NaMn<sub>3</sub>O<sub>6</sub> [P2<sub>1</sub>/m] was studied in r2SCAN+U, where its conventional cell volume (20 atoms) equals 233.4 Å³. Within r2SCAN, Mg<sub>2</sub>Si<sub>2</sub>AsP<sub>3</sub> [C2] is found to have a cell volume V of 343.2 Å³, a number of formula units Z of 2 and a volume per atom of 21.45 Å³. In<sub>2</sub>GaAs<sub>2</sub>P<sub>5</sub> [R3m] was studied in PBEsol, where its cell volume (hexagonal axes) equals 683.2 Å³ and its number of formula units Z equals 3. CsCuC<sub>2</sub> [P4<sub>2</sub>/mmc] was studied in r2SCAN-L, where its volume of the conventional unit cell equals 221.5 Å³, its number of atoms in the cell equals 8 and its volume per atom equals 27.69 Å³. Within r2SCAN+D3(BJ), CaN<sub>2</sub>Cl<sub>2</sub> [C2/m] is found to have a volume of the unit cell of 256.2 Å³ and a number of atoms in the cell of 10. Within LDA, C [Fd-3m] is found to have a conventional cell volume (8 atoms) of 44.24 Å³. CoPdF<sub>4</sub> [Cmmm] was studied in SevenNet-0 (machine-learned potential), where its unit-cell volume equals 158.4 Å³ and its number of formula units Z equals 2. Within GAM, SrNiRuGe<sub>2</sub> [I-4m2] is found to have a unit cell volume of 190.5 Å³ and a number of formula units Z of 2.